DFT results

At the DFT-PBEsol level, Au2AgNiIn2 (space group C2) shows a wavenumber of the lowest-lying optical phonon at the Brillouin zone centre (negative if imaginary) of 29.29 cm-1.
At the r2SCAN+D3(BJ) level, ordered SbSI0.75Cl0.25 (space group Cm) shows a wavenumber of the lowest-lying optical phonon at the Brillouin zone centre (negative if imaginary) of 18.15 cm-1.
At the DFT (r2SCAN) level, TaAg3S2Te2 (space group C2) shows a wavenumber of the lowest-lying optical phonon at the Brillouin zone centre (negative if imaginary) of 24.26 cm-1.
At the MACE-MPA-0 (machine-learned potential) level, Ce2BaSe3 (space group P-3m1) shows a wavenumber of the lowest-lying optical phonon at the Brillouin zone centre (negative if imaginary) of 73.83 cm-1.
According to HSE12, AlIr2Sr2Si (space group P4mm) ((001) in-plane biaxial strain of -4.5%) has a wavenumber of the lowest-lying optical phonon at the Brillouin zone centre (negative if imaginary) of 93.86 cm-1.
According to PET-OMat-S (machine-learned potential), ordered InP0.5As0.25Sb0.25 (space group P3m1) has a wavenumber of the lowest-lying optical phonon at the Brillouin zone centre (negative if imaginary) of 30.74 cm-1.
According to EAM (force field), γ′-trinickel aluminide (space group Pm-3m) (under uniaxial strain of +2% in the [001] direction) has a wavenumber of the lowest-lying optical phonon at the Brillouin zone centre (negative if imaginary) of 209.8 cm-1.
According to GFN1-xTB (tight binding), Ge3C (space group R-3m) has a wavenumber of the lowest-lying optical phonon at the Brillouin zone centre (negative if imaginary) of 42.52 cm-1.
At the DFT (r2SCAN) level, PdTe5 (space group P2/m) (+3.6% shear strain between [100] and [010]) shows a wavenumber of the lowest-lying optical phonon at the Brillouin zone centre (negative if imaginary) of 48.11 cm-1.
At the DFT-PBEsol level, GaAlAsSb (space group Pmm2) (-0.5% biaxial strain in the (001) plane) shows a wavenumber of the lowest-lying optical phonon at the Brillouin zone centre (negative if imaginary) of 61.84 cm-1, a directionally averaged lattice thermal conductivity κL at 300 K of 29.88 W m-1 K-1 and a κl,avg (300 K, no isotope scattering) of 30.34 W m-1 K-1.
At the PET-MAD-S 1.6+D3(BJ) (machine-learned potential) level, ordered Hf0.5Ti0.5SnC2 (space group P3m1) shows a wavenumber of the lowest-lying optical phonon at the Brillouin zone centre (negative if imaginary) of 65.57 cm-1.
At the DFT-PBEsol level, Ni2YbSi2 (space group I4/mmm) shows a wavenumber of the lowest-lying optical phonon at the Brillouin zone centre (negative if imaginary) of 132.1 cm-1.
According to DFT (r2SCAN), In3Pd2 (space group P-3m1) has a wavenumber of the lowest-lying optical phonon at the Brillouin zone centre (negative if imaginary) of 90.24 cm-1.
At the DFT (LDA) level, Ga3CuP2Se2 (space group P-4m2) shows a wavenumber of the lowest-lying optical phonon at the Brillouin zone centre (negative if imaginary) of 58.26 cm-1.
At the HSE12s level, ordered Cs0.5Rb0.25K0.25F (space group P2/m) shows a wavenumber of the lowest-lying optical phonon at the Brillouin zone centre (negative if imaginary) of 46.21 cm-1.
According to PET-OMat-S (machine-learned potential), IrTi3N (space group Pm-3m) has a wavenumber of the lowest-lying optical phonon at the Brillouin zone centre (negative if imaginary) of 70.13 cm-1.